With PET-OMat-S+D3(BJ) (machine-learned potential), we obtain for AlGaN2 (#156) a unit-cell volume of 43.82 Å³, a number of formula units Z of 1 and a volume per atom of 10.95 Å³. Calculations on CdSb4Zn5 (#111) with SevenNet-0 (machine-learned potential) yield a unit-cell volume of 268.5 Å³ and a number of formula units Z of 1. Calculations on CGe3 (#160) with DFT (LDA) yield a unit-cell volume (hexagonal axes, 12 atoms) of 200.5 Å³. Calculations on AuCa2Ga3 (#8) with PET-OMat-S (machine-learned potential) yield a unit-cell volume of 262.0 Å³, a number of atoms in the cell of 12 and a volume per atom of 21.83 Å³. With DFT-r2SCAN, we obtain for Al2SSe2 (#9) a unit-cell volume (20 atoms) of 487.8 Å³ and a volume per atom of 24.39 Å³. With DFT-PBE, we obtain for B2Ge4Ir7Lu4 (#139) a unit-cell volume of 558.6 Å³ and a number of formula units Z of 2. With DFT-r2SCAN, we obtain for CNbW2 (#63) a unit-cell volume of 214.6 Å³ and a number of formula units Z of 4. With DFT-PBEsol, we obtain for Fe2Ir2Pd3Pt (#47) a unit-cell volume of 110.8 Å³ and a number of atoms in the cell of 8.